ZnCo2S4 in Pmn21
functional: r²SCAN+rVV10
unit cell volume: 267.0 Å³
number of formula units Z: 2

RuNiAl2 in P4/mmm
functional: PBE
cell volume: 51.61 Å³
number of formula units Z: 1

NbAsP in C2/m
functional: r²SCAN0
unit cell volume (12 atoms): 201.1 Å³

Ba2TeCl2 in P-3m1
functional: LDA
unit cell volume: 169.0 Å³
number of atoms in the cell: 5

AgH in P63/mmc
functional: PBEsol
unit cell volume (Z = 2): 39.62 Å³

Sr5Cu in P4/mmm
functional: r²SCAN
unit-cell volume (Z = 1): 270.2 Å³

HfC in P63mc
functional: PET-OMAD-S (machine-learned potential)
unit cell volume: 115.8 Å³
number of formula units Z: 4
volume per atom: 14.48 Å³

TiWN in P3m1
functional: PET-OMat-S (machine-learned potential)
conventional cell volume (3 atoms): 36.78 Å³
volume per atom: 12.26 Å³

RhCu2Zn4 in I4/mmm
functional: OFR2
unit cell volume (Z = 2): 197.0 Å³
volume per atom: 14.07 Å³

Nb6GaBi in Pm-3
functional: SCAN
cell volume V (8 atoms): 146.9 Å³
volume per atom: 18.37 Å³

PdGa in Pm-3m
functional: r²SCAN+rVV10
unit cell volume: 28.77 Å³
number of atoms in the cell: 2
volume per atom: 14.38 Å³

Ca2TiMnO6 in P4/mmm
functional: SevenNet-l3i5 (machine-learned potential)
remark: not the ground state
volume of the conventional unit cell (Z = 1): 113.9 Å³